Simulation summary

SrMgSe2 (R-3m) (at 300 K) was studied in r2SCAN+rVV10, where its median free path (heat carriers) equals 11 nm, its median speed (heat carriers) equals 2.2 km/s and its median lifetime (heat carriers) equals 5.2 ps.
monoclinic KB4O6F (Cc) was studied in r2SCAN, where its electron density of states mass equals 0.64 m_e, its effective density of conduction states at 300 K equals 1.3e+19 per cm³, its distance to the next conduction band equals 0.97 eV, its hole mass equals 9.0 m_e, its hole density of states mass equals 20 m_e and its effective density of valence states at 300 K equals 2.2e+21 per cm³.
the trigonal BaMg2As2(0001)/trigonal BeF2(10-10) interface was studied in r2SCAN+rVV10 with HSE06 band edges, where its valence offset (film less substrate) equals 6.59 eV and its conduction offset (film less substrate) equals -2.90 eV.
tetragonal W2MoPt (P4/mmm) was studied in PBEsol (remark: without LO-TO splitting), where its highest zone-center phonon equals 222 cm-1.